| crystal | space group | functional | result |
|---|---|---|---|
| Na2Ta4O11 | R-3c | r²SCANh | unit-cell volume (hexagonal axes, 102 atoms) 1217 Å³; volume per atom 11.93 Å³ |
| TaW2ZrSe5S3 | Pm | r²SCAN+D3(BJ) | unit cell volume (12 atoms) 252.6 Å³ |
| Cs2AgI | Fm-3m | r2SCAN | cell volume (16 atoms) 754.2 Å³ |
| monoclinic Y12AgNb3O28 | P2 | HSE06 | cell volume V (44 atoms) 578.2 Å³ |
| K4Na4Tl3InAl4F24 | P-43m | r²SCAN+rVV10 | conventional cell volume (Z = 1) 541.2 Å³ |
| monoclinic Mg2Rh3Al5 | C2/c | r2SCAN | unit cell volume 616.4 Å³; number of formula units Z 4 |
| monoclinic BaPtP2 | P2/m | r2SCAN | unit-cell volume 93.76 Å³; number of formula units Z 1; volume per atom 23.44 Å³ |
| rhombohedral ordered OsGe0.25Si0.75 | R3 | r2SCAN | conventional cell volume (hexagonal axes) 331.0 Å³; number of atoms in the cell 24 |
| rhombohedral ordered HgS0.4Se0.4Te0.2 | R3m | PBEsol | volume of the unit cell (hexagonal axes) 859.5 Å³; number of atoms in the cell 30 |
| monoclinic Ru2GeSi | P21 | PBE | cell volume 111.7 Å³; number of formula units Z 2 |
| tetragonal La3Ni4Si4 | I4mm | r2SCAN | cell volume 403.7 Å³; number of atoms in the cell 22 |
| tetragonal Y5InTe4 | I4/m | r²SCAN+rVV10 | volume of the conventional unit cell (Z = 2) 585.0 Å³ |
| tetragonal RbSi2O3(AsO4) | P42/m | r²SCAN+rVV10 | conventional cell volume 735.2 Å³; number of atoms in the cell 44 |
| tetragonal Ga2SnTe | I-42d | GAM | cell volume 539.7 Å³; number of formula units Z 4 |
| zinc-blende AlP | - | AM05 | unit-cell volume (Z = 4) 164.4 Å³ |
| cubic V3Pd25In4 | Fm-3m | r2SCAN | conventional cell volume (256 atoms) 3930 Å³ |